First-principles data

[r²SCAN] cubic La4RuAg in F-43m, no. 216: volume of the conventional unit cell = 2791 Å³, number of atoms in the cell = 96, volume per atom = 29.07 Å³
[GGA-PBE] rhombohedral ordered In0.8Al0.2N in R-3m, no. 166: volume of the conventional unit cell (hexagonal axes, 30 atoms) = 363.4 Å³, volume per atom = 12.11 Å³
[r²SCAN] Mg2MnH7 in Pmmn: volume of the conventional unit cell (20 atoms) = 144.4 Å³
[GFN1-xTB (tight binding)] hcp Ru: volume of the conventional unit cell (2 atoms) = 28.14 Å³, volume per atom = 14.07 Å³
[r²SCAN] orthorhombic ordered AlAs0.8Sb0.2 in Imm2, no. 44 (remark: doubtful: two programs disagree under PBEsol): volume of the conventional unit cell (20 atoms) = 481.8 Å³
[r²SCAN] triclinic La17Sn6ReO36 in P1, no. 1: volume of the conventional unit cell = 1052 Å³, number of formula units Z = 1
[GGA-PBEsol] hexagonal GeSnO4 in P6_3, no. 173: volume of the conventional unit cell = 245.3 Å³, number of formula units Z = 2, volume per atom = 20.44 Å³
[r²SCAN] monoclinic Y5ZrN6 in C2/m, no. 12: volume of the conventional unit cell (24 atoms) = 338.2 Å³
[r²SCAN] Ti2ZnN MAX phase: volume of the conventional unit cell = 104.0 Å³, number of atoms in the cell = 8, volume per atom = 13.00 Å³
[r²SCAN] tetragonal Ag3Mg7Al2Te12 in I-42m, no. 121: volume of the conventional unit cell = 1566 Å³, number of formula units Z = 2, volume per atom = 32.63 Å³
[r2SCAN+rVV10] Mg5SiP2 in C2/c: volume of the conventional unit cell (128 atoms) = 2766 Å³
[LDA] cubic K2GeF6 in Fm-3m, no. 225: volume of the conventional unit cell = 496.0 Å³, number of atoms in the cell = 36, volume per atom = 13.78 Å³
[LDA] trigonal NiZnSn2 in P-3m1, no. 164: volume of the conventional unit cell (4 atoms) = 72.39 Å³
[r2SCANh] orthorhombic Mg3NiO4 in Cmmm, no. 65: volume of the conventional unit cell = 146.3 Å³, number of formula units Z = 2
[MACE-MPA-0 (machine-learned potential)] monoclinic MgPbSn4Se5S in Pm, no. 6: volume of the conventional unit cell (Z = 1) = 326.9 Å³
[r2SCAN+rVV10] trigonal MnPt3Se7 in P-3, no. 147: volume of the conventional unit cell = 470.6 Å³, number of formula units Z = 2, volume per atom = 21.39 Å³